DFT results

[r2SCAN+rVV10] amorphous H35N25O10Si30 (2.206 g/cm3) (remark: a learned potential made the glass): vibrational entropy at 300 K = 1.20 k_B per atom, zero-point energy per atom = 155 meV/atom
[r2SCAN+rVV10] amorphous C86H14 at 2.292 g/cm³ (remark: a learned potential made the glass): vibrational entropy at 300 K = 0.611 k_B per atom, zero-point energy per atom = 186 meV/atom
[r2SCAN+rVV10] amorphous Hf0.6Ta0.29Al0.11O2.09 (remark: a learned potential made the glass): vibrational entropy at 300 K = 2.36 k_B per atom, zero-point energy per atom = 71.3 meV/atom
[r2SCAN+rVV10] amorphous Sn70Zn30 oxide (remark: a learned potential made the glass): vibrational entropy at 300 K = 2.47 k_B per atom, zero-point energy per atom = 66.3 meV/atom
[r2SCAN+rVV10] amorphous Al0.52Lu0.21Hf0.18Si0.09O1.635 (remark: a learned potential made the glass): vibrational entropy at 300 K = 2.03 k_B per atom, zero-point energy per atom = 81.1 meV/atom
[r2SCAN+rVV10] amorphous As45Te55 (remark: a learned potential made the glass): vibrational entropy at 300 K = 5.57 k_B per atom, zero-point energy per atom = 21.1 meV/atom
[r2SCAN+rVV10] amorphous Si0.57K0.3P0.13O1.615 (remark: a learned potential made the glass): vibrational entropy at 300 K = 2.19 k_B per atom, zero-point energy per atom = 92.7 meV/atom
[r2SCAN+rVV10] amorphous B0.7Ca0.3O1.35 (remark: a learned potential made the glass): vibrational entropy at 300 K = 1.76 k_B per atom, zero-point energy per atom = 112 meV/atom
[r2SCAN+rVV10] amorphous Sb44S56 (remark: a learned potential made the glass): vibrational entropy at 300 K = 4.56 k_B per atom, zero-point energy per atom = 30.9 meV/atom
[r2SCAN+rVV10] amorphous Ge34Sb31Te35 (remark: a learned potential made the glass): vibrational entropy at 300 K = 5.45 k_B per atom, zero-point energy per atom = 21.4 meV/atom
[DFT-r2SCAN] B34Co66 glass (remark: a learned potential made the glass): vibrational entropy at 300 K = 2.61 k_B per atom, zero-point energy per atom = 58.3 meV/atom
[r2SCAN+rVV10] amorphous Zn43Sn37In20 oxide (remark: a learned potential made the glass): vibrational entropy at 300 K = 2.60 k_B per atom, zero-point energy per atom = 62.8 meV/atom
[r2SCAN+rVV10] amorphous As9Ge33Te58 (remark: a learned potential made the glass): vibrational entropy at 300 K = 5.52 k_B per atom, zero-point energy per atom = 21.1 meV/atom
[r2SCAN+rVV10] amorphous SiBMgAlOxNy (Si:B:Mg:Al = 50:22:18:10, O:N = 80:20) (remark: a learned potential made the glass): vibrational entropy at 300 K = 1.60 k_B per atom, zero-point energy per atom = 105 meV/atom
[r2SCAN+rVV10] amorphous Zr0.86Hf0.14O2 (remark: a learned potential made the glass): vibrational entropy at 300 K = 2.26 k_B per atom, zero-point energy per atom = 68.2 meV/atom
[r2SCAN+rVV10] amorphous As21Sb32Te47 (remark: a learned potential made the glass): vibrational entropy at 300 K = 5.81 k_B per atom, zero-point energy per atom = 18.8 meV/atom